tetragonal BaCoNiP2(100) slab in #119, 5.7 Å film
functional: r2SCAN
mean nearest-neighbour distance: 2.363 Å
geometric slab thickness excluding atomic radii: 4.345 Å
shortest interatomic distance: 2.077 Å

tetragonal CoHfRuSc(110) slab in #99, 8.9 Å film
functional: PBEsol
mean nearest-neighbour distance: 2.601 Å
geometric slab thickness excluding atomic radii: 6.805 Å
shortest interatomic distance: 2.496 Å

rhombohedral As2S2Se in #166, on the lattice of Sc2S2Se
functional: r2SCAN+D3(BJ)
mean nearest-neighbour distance: 2.587 Å
average nearest-neighbor distance at the 3-coordinate As site: 2.533 Å

tetragonal CoIr2Pt in #99, spins 90° spiral
functional: PBEsol
mean nearest-neighbour distance: 2.610 Å

tetragonal AuCuHgSnTe4 in #82, on the lattice of AgCuHgSnTe4
functional: r2SCAN
mean nearest-neighbour distance: 2.667 Å
average nearest-neighbor distance at the 4-coordinate Au site: 2.743 Å

orthorhombic Al2InSb3 in #44, +0.75% shear strain between [010] and [100]
functional: r2SCAN
mean nearest-neighbour distance: 2.697 Å
shortest Sb nearest-neighbour distance: 2.672 Å
first-shell Sb bond distance (max.): 2.837 Å

As2SrZn2, (100) slab, about 8 Å thick (on the ordered crystal's own axes), with Bi for the outermost As
functional: PBEsol
mean nearest-neighbour distance: 2.675 Å
thickness between the outermost atoms: 7.419 Å
distance from a substituent to the closest unsubstituted atom of the slab: 2.662 Å

β-ZrSi in Cmcm, +2.25% uniaxial strain along [100], other dimensions held
functional: r2SCAN
mean nearest-neighbour distance: 2.599 Å
shortest Si nearest-neighbour distance: 2.446 Å
first-shell Si bond distance (max.): 2.942 Å

cubic IrNbPb in #216, on the lattice of NbIrSn
functional: r2SCAN
mean nearest-neighbour distance: 2.687 Å
average nearest-neighbor distance at the 4-coordinate Pb site: 2.687 Å

Cu8Si in I4/mmm, (100) surface, 3.8 Å film
functional: r2SCAN
mean nearest-neighbour distance: 2.405 Å
geometric slab thickness excluding atomic radii: 2.355 Å
shortest interatomic distance: 2.354 Å

HfZr2GeO8 in Cmm2, on the lattice of HfTi2GeO8
functional: r2SCAN
mean nearest-neighbour distance: 1.908 Å
average nearest-neighbor distance at the 6-coordinate Zr site: 2.029 Å

monoclinic S2Sb5Se5(100) slab in #12, 19.7 Å film
functional: PBEsol
mean nearest-neighbour distance: 2.672 Å
geometric slab thickness excluding atomic radii: 17.77 Å
shortest interatomic distance: 2.555 Å

triclinic Ge3PbSi4Y6 in #1, -4.5% biaxial strain in the (001) plane, other dimensions held
functional: r2SCAN
mean nearest-neighbour distance: 2.571 Å
shortest Si nearest-neighbour distance: 2.319 Å
first-shell Si bond distance (max.): 2.356 Å

tetragonal AcOPZn(100) slab in #129, 18.3 Å film
functional: HSE06
mean nearest-neighbour distance: 2.417 Å
geometric slab thickness excluding atomic radii: 16.62 Å
shortest interatomic distance: 2.326 Å

tetragonal AlIn2Zr3(110) slab in #123, 8.7 Å film
functional: r2SCAN
mean nearest-neighbour distance: 3.010 Å
geometric slab thickness excluding atomic radii: 6.804 Å
shortest interatomic distance: 2.915 Å

monoclinic Br2GeI2In2 in #12, on the lattice of In2SnBr2I2
functional: PBEsol
mean nearest-neighbour distance: 3.029 Å
average nearest-neighbor distance at the 6-coordinate Ge site: 2.915 Å

monoclinic Li2O3Ta(010) slab in #12, 8.8 Å film
functional: HSE06
mean nearest-neighbour distance: 1.935 Å
geometric slab thickness excluding atomic radii: 7.474 Å
shortest interatomic distance: 1.876 Å

tetragonal Cd2GaLiO4 in #121, on the lattice of LiZn2GaO4
functional: HSE06
mean nearest-neighbour distance: 1.882 Å
average nearest-neighbor distance at the 4-coordinate Cd site: 2.087 Å

rhombohedral O6TeW in #148
functional: r2SCAN
remark: doubtful: two programs disagree under PBEsol
mean nearest-neighbour distance: 1.900 Å

CdCN2 in R-3m, +2.4% shear strain between [11-20] and [1-100]
functional: r2SCAN
mean nearest-neighbour distance: 1.511 Å
shortest N nearest-neighbour distance: 1.228 Å
first-shell N bond distance (max.): 1.228 Å

Ge2SSe3, sheet
functional: r2SCAN
mean nearest-neighbour distance: 2.489 Å
thickness between the outermost atoms: 3.008 Å
lattice parameter a: 3.560 Å
b: 6.157 Å
average nearest-neighbor distance at the 6-coordinate Ge site: 2.521 Å

rhombohedral BiCs2I6In in #146, +1.5% shear strain between [1-100] and [0001]
functional: PBEsol
mean nearest-neighbour distance: 3.249 Å
shortest I nearest-neighbour distance: 3.067 Å
first-shell I bond distance (max.): 3.222 Å

rhombohedral BaCuGaPd(11-20) slab in #160, 4.4 Å film
functional: r2SCAN
mean nearest-neighbour distance: 2.636 Å
geometric slab thickness excluding atomic radii: 2.494 Å
shortest interatomic distance: 2.447 Å